First-principles data

Compound & Symmetry & Functional & Remark & Maximum zone-center phonon frequency (no LO-TO splitting) [1/cm] \\
\hline
HfSnTe4 & I-4, no. 82 & PET-OMAD-S (machine-learned potential) & without LO-TO splitting & 193 \\